Computed values

[r2SCAN meta-GGA] SrMnSbF in P4/nmm: cell volume V = 176.9 Å³, number of atoms in the cell = 8, volume per atom = 22.11 Å³